CoRhAs$_{6}$ (C2/m) / r²SCAN / energy above hull: 9 meV/atom / cohesive energy: 3.80 eV/atom / states at Fermi level: 0.005 per eV per atom / unenhanced Sommerfeld coefficient: 0.088 mJ/(mol K²) / density: 6.96 g/cm³
NiGaSb (F$\bar{4}$3m) / r²SCAN / energy above hull: 80 meV/atom / cohesive energy: 3.57 eV/atom / states at Fermi level: 0.34 per eV per atom / unenhanced Sommerfeld coefficient: 2.37 mJ/(mol K²) / density: 7.85 g/cm³ / formation energy with spin-orbit coupling: -0.225 eV/atom
V4Rh3Ir (Pmc21) / r²SCAN / energy above hull: 5 meV/atom / cohesive energy: 5.76 eV/atom / states at Fermi level: 0.43 per eV per atom / unenhanced Sommerfeld coefficient: 8.08 mJ/(mol K²) / density: 10.86 g/cm³ / formation energy with spin-orbit coupling: -0.488 eV/atom
Y3Fe8Co (R-3m) / r²SCAN / energy above hull: 21 meV/atom / cohesive energy: 4.57 eV/atom / states at Fermi level: 0.46 per eV per atom / unenhanced Sommerfeld coefficient: 13.1 mJ/(mol K²) / density: 6.84 g/cm³
Ag3Ga4 (P-1) / r²SCAN / energy above hull: 57 meV/atom / cohesive energy: 2.80 eV/atom / states at Fermi level: 0.28 per eV per atom / unenhanced Sommerfeld coefficient: 4.55 mJ/(mol K²) / density: 8.17 g/cm³
Ba2Cu5Si4 (C2/m) / r²SCAN / energy above hull: 56 meV/atom / cohesive energy: 4.11 eV/atom / states at Fermi level: 0.31 per eV per atom / unenhanced Sommerfeld coefficient: 8.0 mJ/(mol K²) / density: 5.42 g/cm³
Rh2IrIn4 (R-3m) / r²SCAN / energy above hull: 38 meV/atom / cohesive energy: 4.33 eV/atom / states at Fermi level: 0.47 per eV per atom / unenhanced Sommerfeld coefficient: 7.77 mJ/(mol K²) / density: 11.08 g/cm³ / formation energy with spin-orbit coupling: -0.381 eV/atom
LaYPdGa (Amm2) / r²SCAN / energy above hull: 66 meV/atom / cohesive energy: 4.49 eV/atom / states at Fermi level: 0.67 per eV per atom / unenhanced Sommerfeld coefficient: 6.36 mJ/(mol K²) / density: 6.67 g/cm³